Calculated properties

antiperovskite Mg3NSb, -0.8% equibiaxial strain in (001)
functional: DFT (PBEsol)
energy relative to the unstrained cell: 1.153 meV/atom
mean in-plane stress, positive in tension: -1.409 GPa

intermetallic ScAu4Zn3 (P4/mmm)
functional: DFT (r2SCAN)
interband ε2 (3 eV): 11
interband ε2 (5 eV): 5.7

potassium niobium oxide KNb3O8 (Cmcm), V_Nb, 4c position, (x, y, z) = (0, 0.76, 0.25)
functional: r²SCAN with HSE06 band edges
zero phonon line (hole capture at charge -2): 2.59 eV
classical barrier to nonradiative capture (hole capture at charge -2): 0.11 eV

calcium gold antimonide Ca2AuSb (Fm-3m), H_i, Δμ at the growth limit of lowest defect ΔH_f
functional: r²SCAN+rVV10 with HSE06 band edges
formation energy with Fermi level at valence band top (charge +1): 1.29 eV
formation energy with Fermi level at valence band top (charge 0): 1.53 eV
formation energy with Fermi level at valence band top (charge -1): 1.54 eV